Computed values

With r²SCAN+U shifted to the HSE06 gap, we obtain for Fe2Mo3O12 (Pbcn) an E_onset (direct absorption, α = 1/μm) of 3.92 eV, a calculated excess of the optical onset over the energy gap of 0.01 eV, an E_onset (direct absorption, α = 10/μm) of 4.18 eV, a direct absorption coefficient at 589 nm of 0.00 per μm and a photovoltaic efficiency limit of a 0.5 μm film from direct optical transitions of 0.1 %.

With DFT (r2SCAN), we obtain for the (111) surface of Ba2AgGa7 (P-4m2) a surface energy γ of 0.79 J m⁻².

Calculations on Cd2SSe (P-4m2, no. 115) (+3% biaxial strain in the (110) plane) with DFT (r2SCAN) yield a mean atomic volume of 27.5 Å^3/atom.

With TASK, we obtain for rutile SnO2 (P42/mnm) a calculated VBM–CBM gap of 2.71 eV. Measurements on it find a band gap of 3.6 eV (n-type).

Calculations on SnV2O6 (P-31m, no. 162) with DFT (r2SCAN) (remark: metallic, and in good metals electrons carry most of the heat) yield a ratio of bulk to shear moduli (K/G) of 1.98, a compressional wave velocity of 8.18 km s⁻¹, a transverse speed of sound of 4.49 km s⁻¹, a mean sound velocity v_m of 5.01 km s⁻¹, a Debye temperature of 683 K and a glass limit of κ_lat of 2.0 W m⁻¹ K⁻¹.

Calculations on electrons in the conduction band of NbSb2 (C2/m, no. 12) with HSE06 + SOC yield a Seebeck coefficient at 900 K and a carrier concentration of 1e+18 cm⁻³ of -35 μV/K, a Seebeck coefficient at 900 K and a carrier concentration of 1e+19 cm⁻³ of -37 μV/K, a Seebeck coefficient at 900 K and a carrier concentration of 1e+20 cm⁻³ of -53 μV/K and a Seebeck coefficient at 900 K and a carrier concentration of 1e+21 cm⁻³ of -63 μV/K.

With DFT (r2SCAN), we obtain for Li2RuTeO6 (Pnn2) an O 2p electron count per atom (filled states) of 5.0 and a band center ε_2p − E_VBM of occupied O states of -4.25 eV.

Calculations on Ba2SrS3 (P-3m1, no. 164) (at 300 K) with r²SCAN+rVV10 yield a lattice thermal conductivity of 5.0 W m⁻¹ K⁻¹, an isotopically pure κ_ph of 5.0 W m⁻¹ K⁻¹, a lattice contribution to the thermal conductivity with 100 nm grains of 2.9 W m⁻¹ K⁻¹, a phonon thermal diffusivity of 3.9 mm²/s, a volumetric heat capacity at constant volume of 1.29 MJ/(m³ K) and a heat-capacity-weighted anharmonic linewidth (% of frequency) of 1.8.